When YRh₃Sn₂ (space group P6mm, No. 183) is calculated with r2SCAN, the CIE L* is 77, the redness (a*) is 5, the CIELAB yellow-blue coordinate b* is 8 and the C* value in CIELAB color space is 9.
We ran r2SCAN on Ru₅Rh (space group Cm, No. 8) and found that its CIE L* is 88, its redness (a*) is -2, its CIELAB yellow-blue coordinate b* is -1 and its C* value in CIELAB color space is 2.
We ran r2SCAN on HfAg₂Zn₃ (space group P6/mmm, No. 191) and found that its CIE L* is 79, its redness (a*) is 3, its CIELAB yellow-blue coordinate b* is 8 and its C* value in CIELAB color space is 8.
We ran r2SCAN on CrSiSe₂F (space group P4/mmm, No. 123) and found that its CIE L* is 62, its redness (a*) is 11, its CIELAB yellow-blue coordinate b* is 10 and its C* value in CIELAB color space is 15.
When W₂P₃ (space group C2/m, No. 12) is calculated with r2SCAN, the CIE L* is 72, the redness (a*) is 0.00, the CIELAB yellow-blue coordinate b* is 4 and the C* value in CIELAB color space is 4.
When Pd₅AuAl₃ (space group P6₃/mcm, No. 193) is calculated with r2SCAN, the CIE L* is 81, the redness (a*) is 2, the CIELAB yellow-blue coordinate b* is 14 and the C* value in CIELAB color space is 14.
When Fe₂Co₄AlSi (space group R3̄m, No. 166) is calculated with r2SCAN, the CIE L* is 84, the redness (a*) is -9, the CIELAB yellow-blue coordinate b* is 3 and the C* value in CIELAB color space is 9.
When ordered Hf₀.₇₅Ti₀.₂₅ (space group P6₃/mmc, No. 194) is calculated with r2SCAN, the CIE L* is 81, the redness (a*) is -4, the CIELAB yellow-blue coordinate b* is 2 and the C* value in CIELAB color space is 4.
We ran r2SCAN on Ba₂AgGa₇ (space group P4̄m2, No. 115) and found that its CIE L* is 81, its redness (a*) is 1, its CIELAB yellow-blue coordinate b* is 1 and its C* value in CIELAB color space is 1.
We ran r2SCAN+rVV10 on LaBi3 (space group Cmcm) and found that its CIE L* is 83, its redness (a*) is 3, its CIELAB yellow-blue coordinate b* is 5 and its C* value in CIELAB color space is 6.
We ran r2SCAN on V₂MoRu (space group Fm3̄m, No. 225) and found that its CIE L* is 83, its redness (a*) is -1, its CIELAB yellow-blue coordinate b* is 0.00 and its C* value in CIELAB color space is 1.
We ran r2SCAN on Pd₃Ag₄ (space group Immm, No. 71) and found that its CIE L* is 79, its redness (a*) is 2, its CIELAB yellow-blue coordinate b* is 5 and its C* value in CIELAB color space is 5.
When RhPt2Zn3 (space group P4/mmm) is calculated with r2SCAN, the CIE L* is 81, the redness (a*) is -3, the CIELAB yellow-blue coordinate b* is 6 and the C* value in CIELAB color space is 7.
When Ta₄WIr₅ (space group P4/mmm, No. 123) is calculated with r2SCAN, the CIE L* is 77, the redness (a*) is -2, the CIELAB yellow-blue coordinate b* is -6 and the C* value in CIELAB color space is 6.
When Ti4Ta2C5 (space group C2/m) is calculated with r2SCAN, the CIE L* is 75, the redness (a*) is 1, the CIELAB yellow-blue coordinate b* is 5 and the C* value in CIELAB color space is 5.
We ran r2SCAN on Sc₆Pd₅Cu (space group Immm, No. 71) and found that its CIE L* is 71, its redness (a*) is 11, its CIELAB yellow-blue coordinate b* is 25 and its C* value in CIELAB color space is 27.
We ran r2SCAN on Fe₄Ni₃Si (space group Immm, No. 71) and found that its CIE L* is 81, its redness (a*) is 0.00, its CIELAB yellow-blue coordinate b* is 2 and its C* value in CIELAB color space is 2.
When LaMg₄Zn₂ (space group Cmmm, No. 65) is calculated with r2SCAN, the CIE L* is 85, the redness (a*) is -1, the CIELAB yellow-blue coordinate b* is 2 and the C* value in CIELAB color space is 2.
When Ba₂Bi₃ (space group P4/mbm, No. 127) is calculated with r2SCAN+rVV10, the CIE L* is 72, the redness (a*) is 6, the CIELAB yellow-blue coordinate b* is 1 and the C* value in CIELAB color space is 6.
When ZrNb₂N (space group P4/nmm, No. 129) is calculated with r2SCAN, the CIE L* is 81, the redness (a*) is 0.00, the CIELAB yellow-blue coordinate b* is 7 and the C* value in CIELAB color space is 7.
When Sr₂Al₇Sn (space group P4̄m2, No. 115) is calculated with r2SCAN, the CIE L* is 83, the redness (a*) is 1, the CIELAB yellow-blue coordinate b* is -4 and the C* value in CIELAB color space is 4.
When Zr3SnN2 (space group P63/mmc) is calculated with r2SCAN, the CIE L* is 83, the redness (a*) is -3, the CIELAB yellow-blue coordinate b* is 5 and the C* value in CIELAB color space is 6.
We ran r2SCAN on ZrTi3Ni12 (space group P4/mmm) and found that its CIE L* is 85, its redness (a*) is 3, its CIELAB yellow-blue coordinate b* is -2 and its C* value in CIELAB color space is 4.
We ran r2SCAN on Sc₃HfAu₄ (space group R3̄m, No. 166) and found that its CIE L* is 65, its redness (a*) is 11, its CIELAB yellow-blue coordinate b* is 8 and its C* value in CIELAB color space is 14.
We ran r2SCAN on WMnRhIr (space group Pmmm) and found that its CIE L* is 84, its redness (a*) is -1, its CIELAB yellow-blue coordinate b* is 0.00 and its C* value in CIELAB color space is 1.
When La₂Ni₃Si₆ (space group Cmmm, No. 65) is calculated with r2SCAN, the CIE L* is 74, the redness (a*) is -1, the CIELAB yellow-blue coordinate b* is 1 and the C* value in CIELAB color space is 1.
When ScNi₄Sn (space group F4̄3m, No. 216) is calculated with r2SCAN, the CIE L* is 80, the redness (a*) is -4, the CIELAB yellow-blue coordinate b* is 3 and the C* value in CIELAB color space is 5.
When Sc3Pd2Au3 (space group P-62m) is calculated with r2SCAN, the CIE L* is 76, the redness (a*) is -2, the CIELAB yellow-blue coordinate b* is 4 and the C* value in CIELAB color space is 5.
We ran r2SCAN on TaVRu2 (space group P4/mmm) and found that its CIE L* is 81, its redness (a*) is 1, its CIELAB yellow-blue coordinate b* is -3 and its C* value in CIELAB color space is 3.
When ScRuP (space group Pnma, No. 62) is calculated with r2SCAN, the CIE L* is 74, the redness (a*) is 3, the CIELAB yellow-blue coordinate b* is 0.00 and the C* value in CIELAB color space is 3.
We ran r2SCAN on W₃NiIr₄ (space group I4/mmm, No. 139) and found that its CIE L* is 83, its redness (a*) is -1, its CIELAB yellow-blue coordinate b* is 2 and its C* value in CIELAB color space is 2.
When TiTa₃Cr₈ (space group R3m, No. 160) is calculated with r2SCAN, the CIE L* is 85, the redness (a*) is -1, the CIELAB yellow-blue coordinate b* is 1 and the C* value in CIELAB color space is 2.